Simulation summary

D023 ZrAl₃ (No. 139) by SevenNet-l3i5 (machine-learned potential) -> unit-cell volume 279.8 Å³, number of atoms in the cell 16
trigonal VSe₂ (No. 164) by PBE+D3(BJ) (remark: not the ground state) -> unit-cell volume 56.38 Å³, number of atoms in the cell 3, volume per atom 18.79 Å³
tetragonal NbPd₆Cd (No. 123) by r²SCAN -> unit-cell volume (Z = 1) 124.6 Å³
rhombohedral ZnO (No. 160) by r²SCAN -> unit-cell volume (hexagonal axes, Z = 12) 285.0 Å³
trigonal Ta₅NbC₃ (No. 157) by r²SCAN -> unit-cell volume (Z = 1) 124.6 Å³
orthorhombic CsSnI₃ (No. 62) by r²SCAN -> unit-cell volume 945.8 Å³, number of formula units Z 4
monoclinic LuInO₃ (No. 11) by r²SCAN+D3(BJ) -> unit-cell volume 147.6 Å³, number of formula units Z 2
rhombohedral Na₂Zn₁₅Al₂ (No. 166) by PBEsol -> unit-cell volume (hexagonal axes, Z = 3) 896.0 Å³, volume per atom 15.72 Å³
orthorhombic CuCd₂ScTe₄ (No. 40) by PBEsol -> unit-cell volume 1018 Å³, number of formula units Z 4
Al2SnBr6 (R3) by r²SCAN+D3(BJ) -> unit-cell volume (hexagonal axes) 888.5 Å³, number of formula units Z 3
NiCr2O7 (P21) by PBE -> unit-cell volume (20 atoms) 307.0 Å³, volume per atom 15.35 Å³
tetragonal ZnSO₄ (No. 82) by PET-OMat-S (machine-learned potential) -> unit-cell volume (Z = 2) 191.2 Å³, volume per atom 15.93 Å³
anti-Ruddlesden–Popper Ca₄As₂O (No. 139) by r²SCAN -> unit-cell volume 316.4 Å³, number of atoms in the cell 14
monoclinic NiCo₂SnO₆ (No. 7) by r²SCAN+U+rVV10 -> unit-cell volume (Z = 2) 195.8 Å³
hexagonal LiEuSb (No. 194) by r²SCAN+rVV10 -> unit-cell volume (Z = 2) 155.3 Å³
orthorhombic In₄AsSb₃ (No. 38) by PET-OMAD-S (machine-learned potential) -> unit-cell volume 526.7 Å³, number of atoms in the cell 16
rhombohedral KLi₆BiO₆ (No. 166) by r²SCAN+rVV10 -> unit-cell volume (hexagonal axes, Z = 3) 445.3 Å³
monoclinic Ag₂CdGeS₂Te₂ (No. 5) by SOGGA -> unit-cell volume (Z = 2) 413.0 Å³
B20 CrGe (P213) by HSE12 (remark: doubtful) -> unit-cell volume (Z = 4) 132.4 Å³
orthorhombic MgCdSSe (No. 25) by CHGNet 0.3.0 (machine-learned potential) -> unit-cell volume (12 atoms) 319.4 Å³
trigonal Hg₃SSeTe (No. 156) by SevenNet-0 (machine-learned potential) -> unit-cell volume 189.1 Å³, number of atoms in the cell 6
tetragonal Cs₃AlF₆ (No. 87) by r²SCAN -> unit-cell volume 397.2 Å³, number of atoms in the cell 20
tetragonal VSiSb (No. 129) by r²SCAN -> unit-cell volume 97.94 Å³, number of formula units Z 2
tetragonal In₄AlP₄As (No. 119) by r²SCAN+rVV10 -> unit-cell volume 497.1 Å³, number of formula units Z 2